Simulation summary

Calculations on La1 Nb1 Sn2 (I4/mmm) with r2SCAN yield a conventional cell volume of 433.1 Å³ and a number of atoms in the cell of 16.
Calculations on Sb8 Te9 (R-3m) with r2SCAN+rVV10 yield a conventional cell volume (hexagonal axes) of 1659 Å³, a number of formula units Z of 3 and a volume per atom of 32.53 Å³.
Calculations on N2 Si1 Zn1 (P3m1) with PBEsol yield a conventional cell volume of 41.80 Å³ and a number of atoms in the cell of 4.
With r2SCAN, we obtain for O1 Sc2 Tl2 Y2 (I4/mmm) a conventional cell volume of 311.5 Å³ and a number of atoms in the cell of 14.
Calculations on Ni1 O4 S1 (Cmcm) with r2SCAN+U+rVV10 yield a conventional cell volume of 252.7 Å³ and a number of atoms in the cell of 24.
Calculations on Mg1 Se6 Zn5 (P3m1) with PET-MAD-S 1.6 (machine-learned potential) yield a conventional cell volume (12 atoms) of 280.2 Å³.
With MACE-MPA-0 (machine-learned potential), we obtain for La1 O3 Sc1 (P3m1) a conventional cell volume of 71.29 Å³ and a number of atoms in the cell of 5.
With r2SCAN, we obtain for CoPtNi2Si4 (Pm) a conventional cell volume (Z = 1) of 100.8 Å³.
Calculations on Mo1 Ta1 (Fd-3m) with r2SCAN+SOC yield a conventional cell volume (16 atoms) of 266.2 Å³.
With PBE, we obtain for Ga2 In3 N6 Sc1 (Cm) a conventional cell volume of 349.9 Å³ and a number of atoms in the cell of 24.
Calculations on CdPbSeTe (P3m1) with PBE yield a conventional cell volume of 156.2 Å³ and a number of atoms in the cell of 4.
Calculations on CaAuAs (P63/mmc) with r2SCAN yield a conventional cell volume of 135.2 Å³ and a number of atoms in the cell of 6.